Computed values

| Compound | Space group | Functional | Calculated energy gap [eV] |
|---|---|---|---|
| thallium indium selenide TlIn5Se7 | P2_1/m, #11 | HSE | 0.77 |